First-principles data

Ca2MgBi2 (Cmc2_1, no. 36) was studied in HSE06 with spin–orbit coupling, where its Seebeck coefficient Sc of the undoped material at room temperature equals 374 μV/K, its Seebeck coefficient Sc of the undoped material at 600 K equals 224 μV/K and its Seebeck coefficient Sc of the undoped material at 900 K equals 166 μV/K.
TiRhAs (F-43m, no. 216) was studied in r2SCAN with spin–orbit coupling (remark: The undoped crystal's own electrons and holes change the coefficient by 10 μV/K or more up to 10¹⁸ per cm³ at 900 K, and the second set's often at heavier doping and lower temperature too. Those values hang on the gap, and on giving electrons and holes the same relaxation time. r2SCAN usually makes a gap too narrow. HSE06 gives these bands a gap of 1.59 eV), where its Seebeck coefficient α at 600 K without doping equals -78 μV/K and its Seebeck coefficient α at 900 K without doping equals 60 μV/K.
Within HSE06 with spin–orbit coupling, WSeS (P-6m2, no. 187) is found to have a Seebeck coefficient α at 600 K without doping of -217 μV/K and a Seebeck coefficient α at 900 K without doping of -172 μV/K.
Within r2SCAN with spin–orbit coupling, Hf2TiPt4Sb4 (I-42m, no. 121) (remark: The undoped crystal's own electrons and holes change the coefficient by 10 μV/K or more up to 10¹⁸ per cm³ at 900 K, and the second set's often at heavier doping and lower temperature too. Those values hang on the gap, and on giving electrons and holes the same relaxation time. HSE06 gives these bands a gap of 1.19 eV) is found to have a Seebeck coefficient α at 600 K without doping of 62 μV/K and a Seebeck coefficient α at 900 K without doping of 113 μV/K.
HgIn2Se4 (I-4) was studied in HSE06 with spin–orbit coupling, where its intrinsic Seebeck coefficient along the a axis at 900 K equals -550 μV/K and its Seebeck coefficient Sc of the undoped material at 900 K equals -509 μV/K.
Within r2SCAN with spin–orbit coupling, Ag2Ga2TeS3 (C2, no. 5) is found to have a thermopower S (undoped, best-conducting direction, 900 K) of -607 μV/K, an intrinsic Seebeck coefficient along the second most conductive axis at 900 K of -642 μV/K and a Seebeck coefficient S of the undoped material at 900 K along the principal axis of lowest conductivity of -643 μV/K.
Within HSE06 with spin–orbit coupling, AgBiTe2 (R-3m, no. 166) is found to have an intrinsic Seebeck coefficient along the a axis at room temperature of 19 μV/K, an intrinsic Seebeck coefficient along the a axis at 600 K of 31 μV/K, an intrinsic Seebeck coefficient along the a axis at 900 K of 29 μV/K, a Seebeck coefficient Sc of the undoped material at room temperature of 5 μV/K, a Seebeck coefficient Sc of the undoped material at 600 K of 11 μV/K and a Seebeck coefficient Sc of the undoped material at 900 K of 10 μV/K.
Ca2As (I4/mmm, no. 139) was studied in r2SCAN with spin–orbit coupling (remark: The undoped crystal's own electrons and holes change the coefficient by 10 μV/K or more up to 10²¹ per cm³ at 300 K, up to 10²¹ at 600 K and up to 10²¹ at 900 K, and the second set's often at heavier doping and lower temperature too. Those values, of which some even have their sign reversed, hang on the overlap, and on giving electrons and holes the same relaxation time. r2SCAN can close a real gap. HSE06 gives these bands a gap of 0.39 eV), where its Seebeck coefficient α at room temperature without doping equals -16 μV/K, its Seebeck coefficient α at 600 K without doping equals -25 μV/K and its Seebeck coefficient α at 900 K without doping equals -34 μV/K.
Within r2SCAN with spin–orbit coupling, Ca2Mg2As2O (I4/mmm, no. 139) is found to have a Seebeck coefficient α at 900 K without doping of -375 μV/K.
marcasite-type RuTe2 (Pnnm, no. 58) was studied in r2SCAN with spin–orbit coupling (remark: The undoped crystal's own electrons and holes change the coefficient by 10 μV/K or more up to 10¹⁸ per cm³ at 600 K and up to 10¹⁹ at 900 K, and the second set's often at heavier doping and lower temperature too. Those values hang on the gap, and on giving electrons and holes the same relaxation time. r2SCAN usually makes a gap too narrow. HSE06 gives these bands a gap of 0.97 eV), where its Seebeck coefficient α at room temperature without doping equals 322 μV/K, its Seebeck coefficient α at 600 K without doping equals 131 μV/K and its Seebeck coefficient α at 900 K without doping equals 41 μV/K.
Within HSE06 with spin–orbit coupling, YAgSn (P6_3mc, no. 186) is found to have a Seebeck coefficient α at room temperature without doping of -13 μV/K, a Seebeck coefficient α at 600 K without doping of -23 μV/K and a Seebeck coefficient α at 900 K without doping of -28 μV/K.
NaCdSb (Pnma, no. 62) was studied in r2SCAN with spin–orbit coupling (remark: The undoped crystal's own electrons and holes change the coefficient by 10 μV/K or more up to 10¹⁸ per cm³ at 300 K, up to 10¹⁹ at 600 K and up to 10²⁰ at 900 K, and the second set's often at heavier doping and lower temperature too. Those values, of which some even have their sign reversed, hang on the gap, and on giving electrons and holes the same relaxation time. r2SCAN usually makes a gap too narrow. HSE06 gives these bands a gap of 0.43 eV), where its Seebeck coefficient α at room temperature without doping equals -278 μV/K, its Seebeck coefficient α at 600 K without doping equals -188 μV/K and its Seebeck coefficient α at 900 K without doping equals -151 μV/K.
Within r2SCAN with spin–orbit coupling, Hf2Pd2AlBi (I-42d) (remark: The undoped crystal's own electrons and holes change the coefficient by 10 μV/K or more up to 10¹⁹ per cm³ at 600 K and up to 10²⁰ at 900 K, and the second set's often at heavier doping and lower temperature too. Those values, of which some even have their sign reversed, hang on the gap, and on giving electrons and holes the same relaxation time. HSE06 gives these bands a gap of 0.56 eV) is found to have an intrinsic Seebeck coefficient along the a axis at room temperature of -269 μV/K, an intrinsic Seebeck coefficient along the a axis at 600 K of -135 μV/K, an intrinsic Seebeck coefficient along the a axis at 900 K of -112 μV/K, a Seebeck coefficient Sc of the undoped material at room temperature of 171 μV/K, a Seebeck coefficient Sc of the undoped material at 600 K of -10 μV/K and a Seebeck coefficient Sc of the undoped material at 900 K of -45 μV/K.
Mo3Al8 (C2/m, no. 12) was studied in r2SCAN with spin–orbit coupling (remark: The undoped crystal's own electrons and holes change the coefficient by 10 μV/K or more up to 10²⁰ per cm³ at 300 K, up to 10²¹ at 600 K and up to 10²¹ at 900 K, and the second set's often at heavier doping and lower temperature too. Those values, of which some even have their sign reversed, hang on the overlap, and on giving electrons and holes the same relaxation time. HSE06 gives these bands a gap of 0.18 eV), where its thermopower S (undoped, best-conducting direction, 300 K) equals -49 μV/K, its thermopower S (undoped, best-conducting direction, 600 K) equals -67 μV/K, its thermopower S (undoped, best-conducting direction, 900 K) equals -77 μV/K, its intrinsic Seebeck coefficient along the second most conductive axis at room temperature equals -4 μV/K, its intrinsic Seebeck coefficient along the second most conductive axis at 600 K equals -31 μV/K and its intrinsic Seebeck coefficient along the second most conductive axis at 900 K equals -52 μV/K.
Cu2TiS3 (C2/m, no. 12) was studied in r2SCAN with spin–orbit coupling (remark: The undoped crystal's own electrons and holes change the coefficient by 10 μV/K or more up to 10¹⁹ per cm³ at 600 K and up to 10²⁰ at 900 K, and the second set's often at heavier doping and lower temperature too. Those values hang on the gap, and on giving electrons and holes the same relaxation time. r2SCAN usually makes a gap too narrow), where its Seebeck coefficient S of the undoped material at room temperature along the principal axis of lowest conductivity equals 604 μV/K, its Seebeck coefficient S of the undoped material at 600 K along the principal axis of lowest conductivity equals 323 μV/K and its Seebeck coefficient S of the undoped material at 900 K along the principal axis of lowest conductivity equals 235 μV/K.
h-WO3 (P6/mmm, no. 191) was studied in r2SCAN with spin–orbit coupling (remark: The undoped crystal's own electrons and holes change the coefficient by 10 μV/K or more up to 10¹⁸ per cm³ at 600 K and up to 10¹⁹ at 900 K, and the second set's often at heavier doping and lower temperature too. Those values, of which some even have their sign reversed, hang on the gap, and on giving electrons and holes the same relaxation time. r2SCAN usually makes a gap too narrow. HSE06 gives these bands a gap of 1.68 eV), where its Seebeck coefficient α at 600 K without doping equals -598 μV/K and its Seebeck coefficient α at 900 K without doping equals -414 μV/K.
Within r2SCAN with spin–orbit coupling, Ca3Rh(CN)3 (P6_3/m, no. 176) (remark: The undoped crystal's own electrons and holes change the coefficient by 10 μV/K or more up to 10¹⁸ per cm³ at 600 K and up to 10¹⁹ at 900 K, and the second set's often at heavier doping and lower temperature too. Those values, of which some even have their sign reversed, hang on the gap, and on giving electrons and holes the same relaxation time. r2SCAN usually makes a gap too narrow. HSE06 gives these bands a gap of 1.29 eV) is found to have a Seebeck coefficient α at 600 K without doping of -463 μV/K and a Seebeck coefficient α at 900 K without doping of -354 μV/K.
Within HSE06 with spin–orbit coupling, AgSn2As3 (Cc, no. 9) is found to have a thermopower S (undoped, best-conducting direction, 300 K) of 12 μV/K, a thermopower S (undoped, best-conducting direction, 600 K) of 8 μV/K, a thermopower S (undoped, best-conducting direction, 900 K) of -5 μV/K, an intrinsic Seebeck coefficient along the second most conductive axis at room temperature of -3 μV/K, an intrinsic Seebeck coefficient along the second most conductive axis at 600 K of -58 μV/K and an intrinsic Seebeck coefficient along the second most conductive axis at 900 K of -147 μV/K.
Within r2SCAN with spin–orbit coupling, Sr2Zn2As3 (C2/m, no. 12) (remark: The undoped crystal's own electrons and holes change the coefficient by 10 μV/K or more up to 10¹⁹ per cm³ at 600 K and up to 10¹⁹ at 900 K, and the second set's often at heavier doping and lower temperature too. Those values hang on the gap, and on giving electrons and holes the same relaxation time. r2SCAN usually makes a gap too narrow. HSE06 gives these bands a gap of 0.65 eV) is found to have a thermopower S (undoped, best-conducting direction, 600 K) of 42 μV/K, a thermopower S (undoped, best-conducting direction, 900 K) of 52 μV/K, an intrinsic Seebeck coefficient along the second most conductive axis at room temperature of -290 μV/K, an intrinsic Seebeck coefficient along the second most conductive axis at 600 K of -107 μV/K and an intrinsic Seebeck coefficient along the second most conductive axis at 900 K of -36 μV/K.
Pd3Ga7 (Im-3m, no. 229) was studied in r2SCAN with spin–orbit coupling (remark: The undoped crystal's own electrons and holes change the coefficient by 10 μV/K or more up to 10²¹ per cm³ at 300 K, up to 10²¹ at 600 K and up to 10²¹ at 900 K, and the second set's often at heavier doping and lower temperature too. Those values hang on the overlap, and on giving electrons and holes the same relaxation time. HSE06 gives these bands no gap), where its Seebeck coefficient α at room temperature without doping equals 2 μV/K, its Seebeck coefficient α at 600 K without doping equals 3 μV/K and its Seebeck coefficient α at 900 K without doping equals 5 μV/K.
Within r2SCAN with spin–orbit coupling, MgHg4Te5 (I-4m2, no. 119) (remark: The undoped crystal's own electrons and holes change the coefficient by 10 μV/K or more up to 10¹⁹ per cm³ at 300 K, up to 10¹⁹ at 600 K and up to 10²⁰ at 900 K, and the second set's often at heavier doping and lower temperature too. Those values, of which some even have their sign reversed, hang on the gap, and on giving electrons and holes the same relaxation time. r2SCAN can close a real gap. HSE06 gives these bands a gap of 0.22 eV) is found to have a Seebeck coefficient α at room temperature without doping of -76 μV/K, a Seebeck coefficient α at 600 K without doping of -73 μV/K and a Seebeck coefficient α at 900 K without doping of -70 μV/K.
arsenopyrite-type FeSbS was studied in r2SCAN with spin–orbit coupling (remark: The undoped crystal's own electrons and holes change the coefficient by 10 μV/K or more up to 10¹⁸ per cm³ at 600 K and up to 10²⁰ at 900 K, and the second set's often at heavier doping and lower temperature too. Those values, of which some even have their sign reversed, hang on the gap, and on giving electrons and holes the same relaxation time. r2SCAN usually makes a gap too narrow), where its thermopower S (undoped, best-conducting direction, 600 K) equals -148 μV/K, its thermopower S (undoped, best-conducting direction, 900 K) equals -143 μV/K, its intrinsic Seebeck coefficient along the second most conductive axis at 600 K equals 115 μV/K, its intrinsic Seebeck coefficient along the second most conductive axis at 900 K equals -20 μV/K, its Seebeck coefficient S of the undoped material at 600 K along the principal axis of lowest conductivity equals -70 μV/K and its Seebeck coefficient S of the undoped material at 900 K along the principal axis of lowest conductivity equals -236 μV/K.
Within r2SCAN with spin–orbit coupling, cubic Hf3N4 is found to have a Seebeck coefficient α at 600 K without doping of -380 μV/K and a Seebeck coefficient α at 900 K without doping of -266 μV/K.
Within r2SCAN with spin–orbit coupling, CaBi2Te4 (R-3m, no. 166) (remark: The undoped crystal's own electrons and holes change the coefficient by 10 μV/K or more up to 10¹⁸ per cm³ at 300 K, up to 10¹⁹ at 600 K and up to 10²⁰ at 900 K, and the second set's often at heavier doping and lower temperature too. Those values, of which some even have their sign reversed, hang on the gap, and on giving electrons and holes the same relaxation time. r2SCAN usually makes a gap too narrow. HSE06 gives these bands a gap of 0.16 eV) is found to have an intrinsic Seebeck coefficient along the a axis at room temperature of -91 μV/K, an intrinsic Seebeck coefficient along the a axis at 600 K of -65 μV/K, an intrinsic Seebeck coefficient along the a axis at 900 K of -56 μV/K and a Seebeck coefficient Sc of the undoped material at room temperature of -124 μV/K.